| compound | space group | functional | absorption cross section per unit volume of a small sphere in water from 400 to 700 nm [μm²/μm³] | absorption cross section per unit volume of a small sphere in water from 700 to 1350 nm [μm²/μm³] |
|---|---|---|---|---|
| As1 C2 Nb4 S1 | #187 | DFT (r2SCAN) | 17 | 4.6 |
| Mg1 Pd12 Sc3 | #123 | DFT (r2SCAN) | 10 | 7.2 |
| Al1 La2 Mg3 | #166 | DFT (r2SCAN) | 19 | 4.2 |
| Ag3 In6 Sr2 | #189 | DFT (r2SCAN) | 15 | 4.3 |
| Pt2Bi3 | R-3c | r2SCAN+rVV10 | 14 | 3.5 |
| B1 Cr1 V1 | #63 | DFT (r2SCAN) | 9.0 | 2.8 |
| Ir1 Si1 V1 | #187 | DFT (r2SCAN) | 10 | 4.2 |
| Co2 Fe1 Sc3 | #123 | DFT (r2SCAN) | 14 | 7.7 |
| EuRuGe | P4/nmm | DFT (r2SCAN) | 17 | 5.0 |
| In4 Mg1 Sn4 | #139 | DFT (r2SCAN) | 4.5 | 1.3 |
| As1 Cu1 F1 La1 | #129 | DFT (r2SCAN) | 10 | 1.3 |
| Hf1 Ir2 Mg1 | #123 | DFT (r2SCAN) | 18 | 4.5 |
| Ca2Pd6BAs | Pmmn | DFT (r2SCAN) | 24 | 7.2 |
| Al1 Pt3 Sr3 | #63 | DFT (r2SCAN) | 28 | 7.4 |
| Ga4 La2 Pd3 Rh1 | #115 | DFT (r2SCAN) | 24 | 5.2 |
| Ta2MnRh | P4/mmm | DFT (r2SCAN) | 10 | 4.8 |
| TiP-type ZrAs | - | DFT (r2SCAN) | 17 | 5.6 |
| B6 Ta2 Ti1 | #191 | DFT (r2SCAN) | 21 | 3.9 |
| Ga3 Mg4 | #176 | DFT (r2SCAN) | 4.7 | 1.3 |
| TiNb6Au | Amm2 | DFT (r2SCAN) | 13 | 3.3 |
| Cu1 Hf2 Sb3 | #115 | DFT (r2SCAN) | 14 | 5.8 |
| Be1 Ga4 Ir5 | #123 | DFT (r2SCAN) | 15 | 6.9 |
| Hf1 Pt2 Sc1 | #63 | DFT (r2SCAN) | 22 | 4.5 |
| Ca2 Ir12 Si7 | #174 | DFT (r2SCAN) | 13 | 3.9 |